Calculated properties

We ran r2SCAN+rVV10 on In2 Se3 (#109) and found that its nearest neighbours (In–Se) is 2.53 Å.
We ran r2SCAN meta-GGA on La2Cu4ZnGa3 (P-4m2) and found that its formation energy is -0.4 eV per atom.